According to r²SCAN, Al 2p in alpha-Al₂O₃ (reference: aluminium, in space group 225) has a binding energy from the valence band top of 71.88 eV, a binding energy shift of -0.82 eV, an initial state part of the shift of -3.31 eV and a screening part of the shift of 2.49 eV.